At the r2SCAN level, SrZn2O3 (space group Pnma, orthorhombic) shows a volume of the conventional unit cell (24 atoms) of 331.2 Å³.